{"compound": "rubidium neodymium chromium oxide RbNdCr₂O₈", "space_group": "No. 164", "method": "r²SCAN", "unit-cell volume (Z = 1) [Å³]": 232.7, "volume per atom [Å³]": 19.39}
{"compound": "chromium ruthenium oxide CrRuO₄", "space_group": "No. 109", "method": "r²SCAN", "cell volume V [Å³]": 243.8, "number of formula units Z": 4}
{"compound": "HgCPN", "space_group": "No. 11", "method": "rVV10", "volume of the unit cell [Å³]": 167.1, "number of formula units Z": 2}
{"compound": "Ba₂Zn₂O₂SeTe", "space_group": "No. 156", "method": "SevenNet-l3i5 (machine-learned potential)", "unit cell volume (Z = 1) [Å³]": 201.5, "volume per atom [Å³]": 25.18}
{"compound": "indium gallium aluminum phosphide InGa₂Al₃P₆", "space_group": "No. 25", "method": "PBEsol", "unit cell volume [Å³]": 253.2, "number of atoms in the cell": 12}
{"compound": "Au₄Hg₂Tl intermetallic", "space_group": "No. 166", "method": "r²SCAN", "volume of the unit cell (hexagonal axes, 21 atoms) [Å³]": 468.5}
{"compound": "Na₂HPS₄", "space_group": "No. 1", "method": "r²SCAN", "volume of the conventional unit cell (8 atoms) [Å³]": 182.4}
{"compound": "MgHgGePbP₄", "space_group": "No. 82", "method": "MACE-MPA-0 (machine-learned potential)", "cell volume V [Å³]": 402.0, "number of formula units Z": 2}
{"compound": "Ru3SnC", "space_group": "Pm-3m", "method": "optB86b-vdW", "cell volume (5 atoms) [Å³]": 67.61}
{"compound": "PbFCl-type DyOCl", "method": "r2SCAN+rVV10", "volume of the unit cell (6 atoms) [Å³]": 98.70, "volume per atom [Å³]": 16.45}
{"compound": "KLa₃P₂S₂", "space_group": "No. 166", "method": "r2SCAN+rVV10", "unit cell volume (hexagonal axes, 24 atoms) [Å³]": 676.8}
{"compound": "Fe15Pd44P", "space_group": "P4/m", "method": "r²SCAN", "unit cell volume [Å³]": 862.2, "number of atoms in the cell": 60}
{"compound": "SmIr3B2", "space_group": "P6/mmm", "method": "r²SCAN", "unit cell volume [Å³]": 81.36, "number of atoms in the cell": 6, "volume per atom [Å³]": 13.56}
{"compound": "zirconium nickel antimonide ZrNi₂Sb₂", "space_group": "No. 139", "method": "PET-OMat-S (machine-learned potential)", "unit cell volume [Å³]": 182.5, "number of atoms in the cell": 10, "volume per atom [Å³]": 18.25}
{"compound": "MnNiS2O8", "space_group": "P-3m1", "method": "r²SCAN", "cell volume [Å³]": 137.9, "number of formula units Z": 1}
{"compound": "PdTe2", "space_group": "Pa-3", "method": "PBEsol", "cell volume V [Å³]": 283.9, "number of formula units Z": 4, "volume per atom [Å³]": 23.66}
{"compound": "MgCdZnTe3", "space_group": "P3m1", "method": "WC", "conventional cell volume [Å³]": 193.9, "number of formula units Z": 1}
{"compound": "VFe14Ir", "space_group": "Cmmm", "method": "r²SCAN", "cell volume V [Å³]": 385.3, "number of atoms in the cell": 32}
{"compound": "NaNbO2(OH)2", "space_group": "Pc", "method": "PBEsol", "unit-cell volume [Å³]": 163.4, "number of atoms in the cell": 16}
{"compound": "Ga₂GeTe", "space_group": "No. 122", "method": "r²SCAN", "unit cell volume (16 atoms) [Å³]": 424.3}
{"compound": "ψ-Au₃In₂", "method": "SG4", "cell volume [Å³]": 102.7, "number of atoms in the cell": 5}
{"compound": "LaPt2Ag3", "space_group": "P6/mmm", "method": "r²SCAN", "cell volume V [Å³]": 119.4, "number of atoms in the cell": 6}
{"compound": "SbPO₅", "space_group": "No. 15", "method": "PBE", "volume of the conventional unit cell [Å³]": 361.5, "number of atoms in the cell": 28}
{"compound": "potassium bismuth sulfide KBiS₂", "space_group": "No. 164", "method": "SCAN", "unit cell volume [Å³]": 109.1, "number of atoms in the cell": 4}